## BiTi (P4/nmm)
r2SCAN+rVV10 results
ε1 at 633 nm: 2.3
imaginary relative permittivity (2nk) at 633 nm: 16